Cu2GeS3 in Imm2, No. 44, V_S, defect at 4d (0, 0.17, 0.26), synthesis conditions under which it forms most readily
functional: r²SCAN with HSE06 band edges
remark: further charges may be stable
defect formation energy at the valence band maximum (q = 0): 1.10 eV

GdTmCl6 in C2, No. 5
functional: r²SCAN+rVV10
me* (DOS): 31 mₑ
300 K effective density of conduction-band states NC: 4.3e+21 per cm³
CB1–CB2 separation within the CBM spin channel: 0.04 eV
spin splitting between the conduction band edges: 0.79 eV
effective mass of holes: 1.8 mₑ
intralayer hole effective mass: 4.2 mₑ

α-BaZr(PO4)2 in C2/m, holes
functional: HSE06 + SOC
S at carrier concentration 1e+18 cm⁻³ and T = 300 K: 721 μV K⁻¹
S at carrier concentration 1e+19 cm⁻³ and T = 300 K: 522 μV K⁻¹
S at carrier concentration 1e+20 cm⁻³ and T = 300 K: 324 μV K⁻¹
S at carrier concentration 1e+21 cm⁻³ and T = 300 K: 130 μV K⁻¹

sanguite (KCuCl3)
functional: r²SCAN+rVV10
F_vib(50 K): 27 meV per atom
F_vib(100 K): 22 meV per atom
F_vib(200 K): -1 meV per atom
F_vib(298 K): -35 meV per atom
F_vib(600 K): -182 meV per atom
F_vib(1000 K): -436 meV per atom

BaLaAu2 in P4/mmm
functional: r2SCAN
density of states at the Fermi level: 0.92 per eV per atom

α-Sn
functional: PBEsol
bulk modulus B: 42 GPa
measured: bulk modulus 42.6 GPa (α (diamond cubic))

Pr5GeSi2 in I4/mcm, gap: HSE06, wavelength: 365, period: 100, width: 30, height: 150
functional: PBEsol, with independent particles
refractive index n of the film at 365 nm: 2.59
film extinction coefficient at 365 nm: 2.58

KMgF3(110) [Pm-3m] grown on LaGaO3(100) [Pnma]
functional: r²SCAN+rVV10 with HSE06 band edges
valence band offset of KMgF3 with respect to LaGaO3: -3.08 eV
conduction band offset of KMgF3 with respect to LaGaO3: 1.22 eV

Ir2PtNi in Pmmm, No. 47
functional: vdW-DF-C09
average DOS within approximately ±0.2 eV of the Fermi level: 1.290 states/eV per atom
⟨vF⟩: 3.021 10⁵ m/s

Al2PAs in P3m1, on the lattice of Ga2PAs
functional: GFN1-xTB (tight binding)
lowest zone-centre optic mode frequency (negative when imaginary): 42.38 cm⁻¹

PbFCl-type CaFCl, (001) plane strained biaxially by +2.4%
functional: PET-OMAD-S (machine-learned potential)
energy difference ΔE with respect to the unstrained lattice: 4.547 meV per atom
average in-plane stress (σxx + σyy)/2 (tensile > 0): 1.802 GPa

In4GaN2Sb3 in R3m, No. 160
functional: PBEsol
lowest zone-centre optic mode frequency (negative when imaginary): 20.94 cm⁻¹

HfZr2GeO8 in Cmm2, No. 35
functional: r2SCAN
lowest zone-centre optic mode frequency (negative when imaginary): 77.96 cm⁻¹
average high-frequency dielectric constant: 4.537
long-wavelength refractive index n∞ averaged over polarisation directions: 2.130

Y2Bi2O in C2/m
functional: r²SCAN+rVV10
worst-axis ρ0λ: 161 ×10⁻¹⁶ Ω m²

SrCo2P4 in I4/mmm, No. 139
functional: r2SCAN
mean Bader atomic volume of strontium: 17.7 Å³
mean Bader atomic volume of cobalt: 12.9 Å³
mean Bader atomic volume of phosphorus: 18.0 Å³

Mg2GaPN4 in Pmn21, No. 31, Li_Mg
functional: r²SCAN with HSE06 band edges
remark: further charges may be stable
emission linewidth at 300 K for electron capture by the 0 charge state: 0.55 eV

NbV2Ga in P4/mmm
functional: r2SCAN
principal EFG component Vzz at the Nb site: 4.25 ×10²¹ V/m²
Nb-site field-gradient asymmetry parameter: 0.00
size of the Nb NMR quadrupolar coupling CQ: 32.9 MHz
highest Nb NQR frequency: 5.48 MHz
principal EFG component Vzz at the V site: -3.05 ×10²¹ V/m²
V-site field-gradient asymmetry parameter: 0.00

La2GeS5 in P21/c, No. 14
functional: r2SCAN
frequency of the strongest IR mode: 222 cm⁻¹
intensity of the strongest IR band: 341 km/mol
combined IR intensity of all vibrational modes: 3594 km/mol
highest infrared-active longitudinal optical mode frequency: 433 cm⁻¹

Cu2InSnSe4 in I-42m, No. 121
functional: r²SCAN+rVV10
density of states at the Fermi level: 0.39 per eV per atom

PbSn2ZnTe4 in C2/m, No. 12
functional: LDA
average DOS within approximately ±0.2 eV of the Fermi level: 0.162 states/eV per atom

ordered InAs0.5P0.5 in P-4m2, No. 115, Cr_In
functional: r²SCAN+rVV10 with HSE06 band edges
emission linewidth at 300 K for electron capture by the +1 charge state: 0.26 eV

lomonosovite (Na5Ti2Si2O9(PO4))
functional: r2SCAN
Pugh's ratio B/G: 1.82
longitudinal wave velocity: 7.22 km/s
transverse speed of sound: 4.07 km/s
mean sound velocity vm: 4.53 km/s
Debye temperature θD: 593 K
glass limit of κ_lat: 1.7 W/(m K)

stannite Cu2ZnSnS4, Pt_Zn, 1 of 4 replaced
functional: r2SCAN
remark: doubtful: the moment doesn't fit the electron count, so bands are partly filled on this k-mesh
net spin magnetisation per cell: 0.665 Bohr magnetons
maximum local spin moment: 0.200 Bohr magnetons

Ba2Bi2CuZnF14 in C2/c, No. 15
functional: r²SCAN+U
energy separation between the spin-up and spin-down valence band maxima: 0.05 eV
onset of opposite-spin states above the bottom of the conduction band: 2.16 eV